Simulation summary

When Ga2AlTe3 (C2/m) is calculated with HSE06, the electronic permittivity is 7.75, the refractive index is 2.78, the birefringence is 0.382, the reflectance below the gap is 0.222 and the electronic polarisability is 30.6 Å³ per formula unit.

We ran HSE06 on K3SbTe3 (P213) and found that its calculated least direct gap is 2.40 eV, its calculated band gap with spin-orbit coupling is 2.18 eV and its calculated least direct gap with spin-orbit coupling is 2.18 eV.

We ran r2SCAN + spin-orbit coupling on CB electrons in MoCaN3 (C2/m, No. 12) (remark: The undoped crystal's own electrons and holes change the coefficient by 10 μV/K or more up to 10¹⁹ per cm³ at 900 K, and the second set's often at heavier doping and lower temperature too. Those values hang on the gap, and on giving electrons and holes the same relaxation time. r2SCAN usually makes a gap too narrow. HSE06 gives these bands a gap of 1.73 eV) and found that its Seebeck coefficient at 600 K (doping 1e+18 per cm³) is -814 μV/K, its Seebeck coefficient at 600 K (doping 1e+19 per cm³) is -617 μV/K, its Seebeck coefficient at 600 K (doping 1e+20 per cm³) is -419 μV/K and its Seebeck coefficient at 600 K (doping 1e+21 per cm³) is -222 μV/K.

We ran r2SCAN+U+rVV10 on VMnBr4 (P2/m, No. 10) and found that its volume is 26 Å³ per atom.

When Ag2PbF8 (C2/m) is calculated with r2SCAN+rVV10, the density is 6.17 g/cm³, the energy above competing phases is 44 meV/atom and the cohesive energy is 3.15 eV/atom.

We ran r2SCAN+rVV10 on ZnLa4Se3 (I4/mmm, No. 139) and found that its interband ε2 (3 eV) is 3.9 and its interband ε2 (5 eV) is 6.5.

We ran r²SCAN on MnN (I4/mmm, No. 139) ((100) plane strained biaxially by +2%, remaining dimensions unchanged) and found that its net moment is 0.0 μB per atom.

When SnMgN2 (I-42d, No. 122) is calculated with r²SCAN (remark: signs depend on the cell's orientation), the Pockels coefficient (r63) is 0.49 pm/V and the Pockels coefficient (r41) is 0.31 pm/V.

We ran r2SCAN with HSE06 band edges on the W_Nb defect in stibiocolumbite (NbSbO4) (remark: further charges may be stable) and found that its zero phonon line (hole capture at charge 0) is 2.90 eV, its relaxation energy (hole capture at charge 0) is 0.61 eV, its mean phonon energy (hole capture at charge 0) is 79 meV, its lower bound on the Huang Rhys factor (hole capture at charge 0) is 7.8 and its emission peak if radiative (hole capture at charge 0) is 2.29 eV.

We ran r²SCAN on Ga8NiLa2 (P4/mmm, No. 123) and found that its permittivity at 633 nm (ε1) is -10 and its permittivity at 633 nm (ε2) is 30.

When Na6CoSe4 (P63mc) is calculated with r²SCAN, the field gradient Vzz (Co) is -0.24 ×10²¹ V/m², the field gradient's asymmetry (Co) is 0.00, the quadrupole coupling size (Co) is 2.41 MHz and the highest NQR line (Co) is 0.517 MHz.

When Ti2CO (P4/mmm) is calculated with r²SCAN, the lattice constant a is 3.036 Å, the lattice constant c is 4.295 Å, the density is 5.191 g/cm³, the mean distance to the nearest neighbour is 2.147 Å and the mean distance from C to its 6 nearest neighbours is 2.147 Å.

When CuBaSbSe3 (Pbam, No. 55) is calculated with r2SCAN+rVV10, the distance to the next valence band is 0.00 eV.

We ran r²SCAN on the (100) surface plane of SrS2C2N2 (C2/c, No. 15) (outermost layer S, subsurface C) and found that its outer atoms move out from slab middle (S) is 0.02 Å.

We ran r2SCAN+rVV10 with HSE06 band edges on P63mc InN(10-10) on Fd-3m Si(110) and found that its valence offset (film less substrate) is -1.10 eV and its conduction offset (film less substrate) is -1.53 eV.

When Ti2Se (010) on top of Au (111) is calculated with r2SCAN+rVV10, the work of separation is 2.51 J/m², the shortest distance across is 2.63 Å and the contact potential is -1.48 eV.